DFT results

At the PET-MAD-S 1.6 (machine-learned potential) level, MgHgF3 [Pm-3m, no. 221] shows a unit cell volume of 63.65 Å³ and a number of atoms in the cell of 5.
According to SevenNet-0+D3(BJ) (machine-learned potential), Cs2Ca2H2Cl3F [Cmme, no. 67] has a conventional cell volume of 1013 Å³ and a number of formula units Z of 4.
According to r2SCAN, V4WO13 [Pmm2, no. 25] has a unit-cell volume (Z = 1) of 232.2 Å³ and a volume per atom of 12.90 Å³.
At the PBE level, Pt4GeSi3 [Pm, no. 6] shows a cell volume V (8 atoms) of 126.1 Å³ and a volume per atom of 15.77 Å³.
According to r2SCAN, CaCdVO3Te [P2_1, no. 4] has a cell volume of 866.9 Å³ and a number of formula units Z of 6.
According to r2SCAN, ZrInAl [I41/amd] has a unit cell volume of 478.1 Å³ and a number of atoms in the cell of 24.
According to r2SCAN, BaRh3Ge2 [P6/mmm, no. 191] has a unit cell volume of 109.8 Å³ and a number of formula units Z of 1.
According to HISS, Pt2Ni3 [R-3m, no. 166] (remark: doubtful) has a cell volume V (hexagonal axes, Z = 3) of 201.1 Å³ and a volume per atom of 13.40 Å³.